At the DFT-PBEsol level, Ni9GaGe2 [I4/mmm] (ordered I4/mmm structure with 67% unlike-atom pairs) shows a density of states within about 0.4 eV of the Fermi level of 0.907 states/eV per atom, a spin polarisation near the Fermi level of -4.12 %, a largest spin moment on one atom of 0.043 μB and an energy relative to the P4/mmm order of -0.213 meV/atom.

According to MS-B86bl, ZrTaV4 [Pmma] has a density of states within about 0.4 eV of the Fermi level of 1.430 states/eV per atom.